Simulation summary

Ba4MgCd (space group P4/mmm) / SevenNet-0 (machine-learned potential) / unit cell volume: 286.8 Å³ / number of formula units Z: 1
orthorhombic Cs₂HfSe₂S (space group C222₁) / r2SCAN+rVV10 / unit cell volume (Z = 4): 841.7 Å³